| Formula | Space group | Functional | Remark | Result |
|---|---|---|---|---|
| Ba2Au3ZnSn4 | P-4m2 | r²SCAN | - | hull distance 0.0 meV/atom; cohesive energy Ec 3.49 eV atom⁻¹; DOS(EF) 0.37 per eV per atom; Sommerfeld constant without mass enhancement 8.6 mJ/(mol K²); density ρ 8.94 g/cm3; formation energy per atom including spin-orbit coupling -0.615 eV atom⁻¹ |
| Ba3BAsS7 | Pnma | r2SCAN+rVV10 | - | isochoric molar heat capacity at 50 K 102 J/(mol K); isochoric molar heat capacity at 100 K 176 J/(mol K); isochoric molar heat capacity at 200 K 238 J/(mol K); isochoric molar heat capacity at 298 K 263 J/(mol K); isochoric molar heat capacity at 600 K 288 J/(mol K); isochoric molar heat capacity at 1000 K 295 J/(mol K) |
| AlHfC2 | P4/mmm | PET-OMAD-S (machine-learned potential) | - | lowest zone-center optical phonon frequency (negative if imaginary) 174.1 cm^-1; average linear CTE at room temperature 9.611 ppm/K; α⊥c(300 K) 7.596 ppm/K; CTE ∥ c at room temperature 13.64 ppm/K; Grüneisen coefficient at a temperature of 300 K 2.136; Cp(300 K) 79.04 J/(mol K) |
| Sc4La5Si4 | I4/m | r²SCAN | - | hull distance 60 meV/atom; cohesive energy Ec 4.77 eV atom⁻¹; DOS(EF) 0.52 per eV per atom; Sommerfeld constant without mass enhancement 16.1 mJ/(mol K²); density ρ 4.74 g/cm3 |
| Cs2ZrCl4F2 | C2/m | a learned potential, harmonic, at constant volume, on a structure that the potential relaxed and DFT didn't | - | harmonic phonon heat capacity at 298 K calculated with a machine-learned potential 207.9 J/(mol K) |
| RhGaSr3O6 | R-3c | r²SCAN | - | isochoric molar heat capacity at 50 K 38 J/(mol K); isochoric molar heat capacity at 100 K 107 J/(mol K); isochoric molar heat capacity at 200 K 188 J/(mol K); isochoric molar heat capacity at 298 K 226 J/(mol K); isochoric molar heat capacity at 600 K 260 J/(mol K); isochoric molar heat capacity at 1000 K 268 J/(mol K) |
| glassy Se-Si (24 at.% Si, balance Se) | - | r2SCAN+rVV10 | a learned potential made the glass | vibrational entropy at 300 K 4.52 k_B per atom; ZPE 35.7 meV/atom |
| Y3ONTe2 | Pnma | r²SCAN | - | 50 K vibrational entropy 26.6 J/(mol K); 100 K vibrational entropy 78.4 J/(mol K); 200 K vibrational entropy 160.3 J/(mol K); 298 K vibrational entropy 218.4 J/(mol K); 600 K vibrational entropy 331.8 J/(mol K); 1000 K vibrational entropy 419.3 J/(mol K) |
| FeCr5Ta6 | Immm | r²SCAN | - | hull distance 72 meV/atom; cohesive energy Ec 5.77 eV atom⁻¹; DOS(EF) 0.64 per eV per atom; Sommerfeld constant without mass enhancement 18.1 mJ/(mol K²); density ρ 13.22 g/cm3; formation energy per atom including spin-orbit coupling 0.040 eV atom⁻¹ |
| Pu3MnLi4Se8 | R-3m | r²SCAN | - | hull distance 7 meV/atom; cohesive energy Ec 4.04 eV atom⁻¹; DOS(EF) 0.53 per eV per atom; Sommerfeld constant without mass enhancement 20.0 mJ/(mol K²); density ρ 6.49 g/cm3; formation energy per atom including spin-orbit coupling -1.569 eV atom⁻¹ |
| BaGeTeO6 | P-6c2 | r²SCAN | - | isochoric molar heat capacity at 50 K 29.7 J/(mol K); isochoric molar heat capacity at 100 K 67.5 J/(mol K); isochoric molar heat capacity at 200 K 126.9 J/(mol K); isochoric molar heat capacity at 298 K 163.8 J/(mol K); isochoric molar heat capacity at 600 K 205.2 J/(mol K); isochoric molar heat capacity at 1000 K 216.9 J/(mol K) |
| HfH2Te | R3m | r²SCAN | - | isochoric molar heat capacity at 50 K 18.8 J/(mol K); isochoric molar heat capacity at 100 K 37.2 J/(mol K); isochoric molar heat capacity at 200 K 50.8 J/(mol K); isochoric molar heat capacity at 298 K 61.2 J/(mol K); isochoric molar heat capacity at 600 K 82.4 J/(mol K); isochoric molar heat capacity at 1000 K 92.4 J/(mol K) |